Simulation summary

Formula & Space group & Case & Functional & Result & experiment \\
\hline
rhombohedral Mn4VHf & R3m & - & r2SCAN meta-GGA & magnitude of e²qQ/h at the V site 0.435 MHz; V NQR frequency ν_NQR (highest line) 0.093 MHz & - \\
Hf4N5 & I4/m & - & r2SCAN meta-GGA & shortest Hf–N bond length 2.17 Å & - \\
monoclinic SrZn2As2O8 & P21/c & - & r2SCAN meta-GGA & bandgap (r2SCAN, SOC not included) 3.76 eV & - \\
chalcopyrite zinc germanium phosphide & - & under biaxial strain of -1.5% in the (001) plane, other dimensions fixed & r2SCAN meta-GGA & wavenumber of the lowest-lying optical phonon at the Brillouin zone centre (negative if imaginary) 99.53 cm^-1; average ε∞ 10.44; orientationally averaged refractive index in the long-wavelength limit 3.232 & unstrained ZnGeP2 (I-42d): refractive index = 3.14 (at 2300 nm); unstrained ZnGeP2 (chalcopyrite, I-42d): electronic permittivity = 10.07 \\